DFT results

rhombohedral Rh3Zr in R-3m
functional: mBEEF
unit cell volume (hexagonal axes, 12 atoms): 179.5 Å³

YSn2TaN4 in Pbca
functional: r²SCAN+rVV10
cell volume (64 atoms): 1014 Å³

trigonal Cd2OS in P3m1
functional: optPBE-vdW
unit cell volume: 85.89 Å³
number of formula units Z: 1
volume per atom: 21.47 Å³

tetragonal Al3Ga5N8 in I-4m2
functional: DFT (PBEsol)
volume of the conventional unit cell: 353.2 Å³
number of atoms in the cell: 32

rhombohedral CrCuSi2Te6 in R3
functional: rVV10
unit cell volume (hexagonal axes, 30 atoms): 828.6 Å³

rock-salt ZnO in Fm-3m
functional: PBEsol+D3(BJ)
unit cell volume: 76.05 Å³
number of atoms in the cell: 8

tetragonal ISe2Tl5 in I4/mcm
functional: r²SCAN+rVV10
unit cell volume (32 atoms): 1017 Å³

rhombohedral Bi2Cs3CuRb2 in R-3m
functional: HSE06 hybrid DFT
unit cell volume (hexagonal axes): 1079 Å³
number of formula units Z: 3

tetragonal AlAuTe4Zn in I-4
functional: DFT (PBEsol)
volume of the conventional unit cell (Z = 2): 400.3 Å³

chalcopyrite P2SiZn in I-42d
functional: r²SCAN+rVV10
unit cell volume: 300.3 Å³
number of formula units Z: 4

Lu8Te in P-62m
functional: r²SCAN+rVV10
cell volume (Z = 1): 251.4 Å³

monoclinic GeO3Zn in C2/c
functional: MACE-MPA-0 (machine-learned potential)
volume of the unit cell (Z = 8): 498.4 Å³

AuPd2In in P-3m1
functional: DFT-LDA
cell volume (Z = 1): 64.76 Å³

monoclinic PdPtSc2Zn in Cm
functional: MACE-MPA-0 (machine-learned potential)
volume of the conventional unit cell (Z = 2): 183.8 Å³

SrNi2As2 in I4/mmm
functional: DFT (PBEsol)
conventional cell volume: 172.0 Å³
number of atoms in the cell: 10

tetragonal CuHf2Sb3 in P-4m2
functional: rev-vdW-DF2
cell volume V: 133.2 Å³
number of atoms in the cell: 6
volume per atom: 22.20 Å³